YMnNi [Pnma, No. 62] / r²SCAN / magnetic moment: 3.9 μB per formula unit
MoBe2 [Fd-3m] / r²SCAN / magnetic moment: 0.00 μB per formula unit
BaMg5Sb4 [I-4m2, No. 119] / HSEsol / magnetic moment: 0.00 μB per formula unit
Cs2NaVF6 [R-3m] / r²SCAN+U (remark: the magnetic order is undecided) / magnetic moment: 2.0 μB per formula unit
BaAgCdCl6 [C2, No. 5] / r²SCAN+rVV10 / magnetic moment: 0.00 μB per formula unit
Ba4MnSb4 [P42/nmc, No. 137] / r²SCAN+rVV10 / magnetic moment: 3.02 μB per formula unit
K3Nb3V2O14 [P-3m1, No. 164] / r²SCAN+rVV10 / magnetic moment: 0.00 μB per formula unit
Fe2PtNi [P2/m] / r²SCAN (remark: another spin order may be lower) / magnetic moment: 7.02 μB per formula unit
CoOs2Au2Al4 [I4mm, No. 107] / r²SCAN (remark: the magnetic order is undecided) / magnetic moment: 0.41 μB per formula unit
Sc2BiSe [P63/mmc, No. 194] / r²SCAN / magnetic moment: 0.00 μB per formula unit
Sc2Mg3Co3 [P21/m] / r²SCAN (remark: the magnetic order is undecided) / magnetic moment: 3.38 μB per formula unit
TiTaO4 [Pnc2] / HSE06 (remark: another spin order may be lower) / magnetic moment: 1.00 μB per formula unit
Sc4Pt2In5 [Pbam] / r²SCAN / magnetic moment: 0.00 μB per formula unit
FeSbOF6 [Cc, No. 9] / PBE+U / magnetic moment: 0.00 μB per formula unit
Li2CoTcO4 [Cm, No. 8] / r²SCAN+U / magnetic moment: 0.00 μB per formula unit
LiMgCr4Se8 [F-43m, No. 216] / r²SCAN / magnetic moment: 11.01 μB per formula unit
ZnAl2Si4P2S [R3m, No. 160] / r²SCAN / magnetic moment: 0.00 μB per formula unit
Lu2YPt2 [P4/mbm, No. 127] / r²SCAN / magnetic moment: 0.00 μB per formula unit
WOCl3 [Imm2] / r²SCAN+rVV10 / magnetic moment: 0.00 μB per formula unit
full-Heusler MnCu2In / PBEsol+SOC / magnetic moment: 3.76 μB per formula unit
Tm2PdPtAs2 [P-4m2, No. 115] / PBEsol (remark: another spin order may be lower) / magnetic moment: 3.31 μB per formula unit
Bi2IrVTe6 [P-1, No. 2] / r²SCAN+rVV10 / magnetic moment: 0.00 μB per formula unit
Mn5Co6Cd [Cmmm, No. 65] / PBEsol (remark: another spin order may be lower) / magnetic moment: 19.20 μB per formula unit
LuMnO3 [P63cm] / vdW-DF3-opt2 / magnetic moment: 1.33 μB per formula unit
Mg2FeGa3 [Cmcm, No. 63] / r²SCAN / magnetic moment: 2.05 μB per formula unit
Na4Co2O5 [P21/c, No. 14] / r²SCAN / magnetic moment: 0.00 μB per formula unit
BeTiO3 (beryllium titanate) [R-3c, No. 167] / HSE06 / magnetic moment: 0.00 μB per formula unit
SnGe [Pmma, No. 51] / r²SCAN / magnetic moment: 0.00 μB per formula unit
Cs2CoO3 [Cmce, No. 64] / r²SCAN+U / magnetic moment: 0.00 μB per formula unit
Ni2WO6 [P-3, No. 147] / r²SCAN+U / magnetic moment: 0.00 μB per formula unit
BaYMn2O5 [P4/mmm, No. 123] / BLYP (remark: not the ground state) / magnetic moment: 7.77 μB per formula unit
K2Si5S11 [P1] / r²SCAN+rVV10 / magnetic moment: 0.00 μB per formula unit